Simulation summary

CLi₃O₇PZn [No. 4] was studied in r2SCAN, where its field gradient Vzz (P) equals -1.33 ×10²¹ V/m² and its field gradient's asymmetry (P) equals 0.32.

Fr₂H₆LiMn [No. 164] was studied in r2SCAN, where its field gradient Vzz (Fr) equals 15.0 ×10²¹ V/m², its field gradient's asymmetry (Fr) equals 0.00, its field gradient Vzz (Li) equals -0.33 ×10²¹ V/m², its field gradient's asymmetry (Li) equals 0.00, its quadrupole coupling size (Li) equals 0.321 MHz and its highest NQR line (Li) equals 0.161 MHz.